First-principles data

r2SCAN gives AgHgPO4 (space group Fdd2, orthorhombic) a conventional cell volume (56 atoms) of 767.2 Å³. MACE-MPA-0 (machine-learned potential) gives cubic perovskite CsYbCl3 (space group Pm-3m) a conventional cell volume (5 atoms) of 161.2 Å³. PET-OMAD-S (machine-learned potential) gives NaSbSSe (space group R3m, rhombohedral) a conventional cell volume (hexagonal axes, 12 atoms) of 291.4 Å³. vdW-DF2 gives GeF4 (space group Fdd2) a conventional cell volume (40 atoms) of 658.4 Å³. GFN1-xTB (tight binding) gives Ti5SiN8 (space group I-4, tetragonal) a conventional cell volume (Z = 2) of 296.7 Å³. r2SCAN predicts that TaNb2C3 (space group P4/nmm, tetragonal) has a conventional cell volume of 134.5 Å³ and a number of atoms in the cell of 12. PBEsol gives LiHg (space group R-3m) a conventional cell volume (hexagonal axes) of 115.4 Å³, a number of formula units Z of 3 and a volume per atom of 19.24 Å³. r2SCAN+rVV10 gives SrAlSb (space group Pnma, orthorhombic) a conventional cell volume of 363.6 Å³ and a number of atoms in the cell of 12. HSEsol+SOC predicts that RuCoAg2Al6 (space group P3m1) has a conventional cell volume (10 atoms) of 154.6 Å³. HSE06 gives Ba2LaRuO6 (space group R-3, rhombohedral) a conventional cell volume (hexagonal axes) of 465.5 Å³ and a number of atoms in the cell of 30. PBEsol predicts that arsenopyrite-type FeSbS has a conventional cell volume of 191.8 Å³, a number of formula units Z of 4 and a volume per atom of 15.98 Å³. EAM (force field) predicts that NiAu (space group R-3m, rhombohedral) has a conventional cell volume (hexagonal axes) of 85.64 Å³, a number of formula units Z of 3 and a volume per atom of 14.27 Å³. r2SCAN predicts that Ge2Si (space group I4/mcm, tetragonal) has a conventional cell volume (Z = 4) of 212.2 Å³ and a volume per atom of 17.69 Å³. r2SCAN gives WMoB2 (space group I41md) a conventional cell volume of 165.0 Å³ and a number of atoms in the cell of 16. AM05 predicts that BaSrCa4P2Sb2 (space group I4mm, tetragonal) has a conventional cell volume of 717.6 Å³ and a number of formula units Z of 2. PBEsol predicts that CuCo4NiGa2 (space group R-3m, rhombohedral) has a conventional cell volume (hexagonal axes) of 264.3 Å³ and a number of formula units Z of 3.